Computed values

ScNi2Sn in P63/mmc, no. 194 was studied in GGA-PBE, where its net moment equals 0.00 μB/formula unit.
Within r²SCAN+U+rVV10, NiAs2O6 in P-31m, no. 162 is found to have a net moment of 0.00 μB/formula unit.
Within r²SCAN, Sc5As4S2 in C2/m is found to have a net moment of 0.00 μB/formula unit.
Within r²SCAN, SrYbF5 in C2/c, no. 15 is found to have a net moment of 1.00 μB/formula unit.
Within r²SCAN, Y7Ge in P21/c, no. 14 (remark: the magnetic order is undecided) is found to have a net moment of 3.90 μB/formula unit.
RbKAl2Ta2O6F6 in Imm2, no. 44 was studied in r²SCAN, where its net moment equals 0.00 μB/formula unit.
LiGaSiO4 in I212121 was studied in r²SCAN, where its net moment equals 0.00 μB/formula unit.
NbPtSi in Pnma, no. 62 was studied in GGA-PBE, where its net moment equals 0.00 μB/formula unit.